YScCu$_2$O$_2$S$_2$ [P4mm] was studied in r2SCAN+D3(BJ)-ATM, where its volume of the conventional unit cell equals 113.5 Å³ and its number of formula units Z equals 1.